Computed values

| formula | space group | method | result |
|---|---|---|---|
| barium zinc fluoride | Cmc2₁ | r2SCAN+rVV10 | conventional cell volume 348.2 Å³; number of atoms in the cell 24 |
| Ga₄As₃P | Cm | GGA-PBEsol | unit cell volume (16 atoms) 351.7 Å³; volume per atom 21.98 Å³ |
| Sr₂Co₂O₅ | Cc | r²SCAN | unit cell volume (36 atoms) 478.8 Å³ |
| L10 AuCu | P4/mmm | EAM (force field) | conventional cell volume 28.22 Å³; number of atoms in the cell 2 |
| UCu₂Si₂ | I4/mmm | MACE-MPA-0 (machine-learned potential) | volume of the conventional unit cell 157.7 Å³; number of formula units Z 2; volume per atom 15.77 Å³ |
| MgCdGe₂O₄ | Pmm2 | HSE | cell volume 119.4 Å³; number of formula units Z 1 |
| Cu2Ag6In | Immm | GGA-PBEsol | cell volume V 288.5 Å³; number of formula units Z 2; volume per atom 16.03 Å³ |
| WC-type MoN | P-6m2 | rev-vdW-DF2 | unit cell volume (Z = 1) 20.44 Å³; volume per atom 10.22 Å³ |
| Hg₂BrF₃ | C2/m | r2SCAN+rVV10 | volume of the conventional unit cell 425.8 Å³; number of atoms in the cell 24 |
| potassium hexachlorotechnetate(IV) | P2₁/c | r2SCAN+rVV10 | cell volume V 459.7 Å³; number of atoms in the cell 18 |
| rock-salt lanthanum mononitride | - | vdW-DF-cx | conventional cell volume (Z = 4) 145.5 Å³ |
| Y₂PtZnO₆ | R3̄ | r²SCAN | unit cell volume (hexagonal axes, 30 atoms) 357.0 Å³ |